Computed values

compound, space group, system, method, remark, result
CrPb3O6, #36, -, r2SCAN meta-GGA, -, formation energy -1.57 eV per atom
BiNiSe, P3m1, -, r²SCAN+rVV10, -, permittivity at 633 nm (ε1) 2.7; permittivity at 633 nm (ε2) 24
SnSrO3, #74, -, r2SCAN meta-GGA, -, highest mode slope 7.5 cm-1/GPa; highest mode Gruneisen parameter 1.59; least Gruneisen parameter of modes from 50 cm-1 0.65; bulk modulus 162 GPa
Ba2Cu3AmO6, P4/mmm, -, HSE06 hybrid DFT, -, calculated least direct gap 1.93 eV
SrO2, C2/c, -, r2SCAN meta-GGA, -, mean Bader charge (Sr) 1.62 e; mean Bader charge (O) -0.81 e
Na2Zn3Se4O12, #15, -, r2SCAN meta-GGA, -, energy above hull 0.0 meV/atom; cohesive energy 3.73 eV/atom; density 4.18 g/cm³
Ta2TiZrN4, #25, ε_biax = +1% in the (001) plane, r2SCAN meta-GGA, -, "density of states within about 0.2 eV of the Fermi level 0.344 states/eV per atom; energy relative to the unstrained cell 4.271 meV/atom; mean in-plane stress, positive in tension 6.450 GPa"
AgWHf, #129, -, DFT (PBEsol), -, elastic constant C33 215.3 GPa; elastic constant C44 87.29 GPa; Poisson's ratio (Hill average) 0.314; longitudinal speed of sound in a polycrystal 4.319 km/s; transverse speed of sound in a polycrystal 2.248 km/s; elastic Debye temperature 288.5 K
Ni4MgYb, #216, -, r2SCAN meta-GGA, -, "sizes of spin moments (with spin-orbit coupling, Yb) 0.27 μB; sizes of spin moments (with spin-orbit coupling, Ni) 0.36 μB; net spin moment (with spin-orbit coupling) 1.50 μB per formula unit"
CrB-type HfAl, Cmcm, -, r2SCAN meta-GGA, without LO-TO splitting, highest zone-center phonon frequency 407 cm⁻¹
C6H11I3N2, P-1, -, r²SCAN+rVV10 shifted to the HSE06 gap, -, calculated onset above band gap 0.05 eV; onset of direct absorption at 10 per μm 2.42 eV; direct absorption at 589 nm 0.00 per μm; efficiency of an ideal solar cell 0.5 μm thick by direct absorption 15.7 %
ScCuRbBr6, #1, -, r²SCAN+rVV10, -, electron density of states mass 13 m_e; effective density of conduction states at 300 K 1.2e+21 per cm³; distance to the next conduction band of its spin 2.28 eV; hole mass 7.4 m_e; hole density of states mass 6.6 m_e; effective density of valence states at 300 K 4.2e+20 per cm³
GaPt2Mg4Si, #187, -, r2SCAN meta-GGA, -, reflectance (450 nm) 46 %; reflectance (550 nm) 51 %; reflectance (633 nm) 52 %; reflectance (650 nm) 51 %
La5Ni2PtGa2Si3BrF, R3m, -, r²SCAN+rVV10, the magnetic order is undecided, net magnetic moment 0.02 μB per atom
RaCsP, #62, -, r²SCAN+rVV10, -, field gradient Vzz (P) 0.60 ×10²¹ V/m²; field gradient's asymmetry (P) 0.10
Ge3Si2, #119, "neutral Ge on the Si site (Ge(Si)) (site 1 of 2), 30 atoms per supercell", r2SCAN meta-GGA, -, mean outward shift of the defect site's first shell of neighbours 0.039 Å; largest shift of a host atom 0.039 Å
C14H22Cu3O16S2, P-1, -, r²SCAN+rVV10, -, largest spin moment within a sphere 0.70 μB
Ti5Ge2Sb, #140, "neutral vacant Sb site (Va(Sb)), 32 atoms per supercell", r2SCAN meta-GGA, -, mean outward shift of the defect site's first shell of neighbours -0.031 Å; largest shift of a host atom 0.069 Å
B2AsN, P-4m2, -, GFN1-xTB (tight binding), -, volume 9.6 Å³ per atom
GaC3NH12, R3m, (31-42) surface, r²SCAN+rVV10, -, surface energy 0.16 J/m²
W4Mo4Re3Si22, C2/m, compare: mixture, RPBE, -, band gap in RPBE 0.00 eV
Fe22TiB6, #225, -, r2SCAN meta-GGA, -, states at the Fermi level per eV per atom of its element (Ti 3d) 0.22; states at the Fermi level per eV per atom of its element (Fe 3d) 0.54; states at the Fermi level per eV per atom of its element (B 2p) 0.15
AgPb2Br5, C2/c, -, HSE06 hybrid DFT, -, calculated least direct gap 3.01 eV; calculated band gap with spin-orbit coupling 2.41 eV; calculated least direct gap with spin-orbit coupling 2.44 eV
La4Rh3Si, Pmm2, -, r2SCAN meta-GGA, -, interband ε2 (3 eV) 15; interband ε2 (5 eV) 7.0